Task: estimate the r²SCAN result for VLiCs<sub>2</sub>O<sub>4</sub> (Cmc2<sub>1</sub>).
Answer: 1D u<sub>rms</sub>(Cs) at 0 K 0.047 angstrom, 1D u<sub>rms</sub>(Li) at 0 K 0.083 angstrom, 1D u<sub>rms</sub>(V) at 0 K 0.043 angstrom and 1D u<sub>rms</sub>(O) at 0 K 0.070 angstrom

Q: What does r2SCAN+rVV10 give for La2Br5 (P21/m)?
A: The 1D u<sub>rms</sub>(La) at 0 K is 0.039 angstrom and the 1D u<sub>rms</sub>(Br) at 0 K is 0.048 angstrom.

Task: estimate the r²SCAN result for Y<sub>2</sub>SrSi<sub>3</sub>O<sub>10</sub> (P-1).
Answer: 1D u<sub>rms</sub>(Sr) at 0 K 0.041 angstrom, 1D u<sub>rms</sub>(Y) at 0 K 0.036 angstrom, 1D u<sub>rms</sub>(Si) at 0 K 0.041 angstrom and 1D u<sub>rms</sub>(O) at 0 K 0.057 angstrom

Q: What does r²SCAN give for AlAsO4 (P3121)?
A: The 1D u<sub>rms</sub>(Al) at 0 K is 0.047 angstrom, the 1D u<sub>rms</sub>(As) at 0 K is 0.038 angstrom and the 1D u<sub>rms</sub>(O) at 0 K is 0.064 angstrom.

Q: What does r²SCAN give for potassium hexafluoroosmate(V) (KOsF<sub>6</sub>) (R-3)?
A: The 1D u<sub>rms</sub>(K) at 0 K is 0.068 angstrom, the 1D u<sub>rms</sub>(Os) at 0 K is 0.037 angstrom and the 1D u<sub>rms</sub>(F) at 0 K is 0.072 angstrom.

Task: estimate the r²SCAN result for strontianite (strontium carbonate) (Pnma).
Answer: 1D u<sub>rms</sub>(Sr) at 0 K 0.041 angstrom, 1D u<sub>rms</sub>(C) at 0 K 0.052 angstrom and 1D u<sub>rms</sub>(O) at 0 K 0.063 angstrom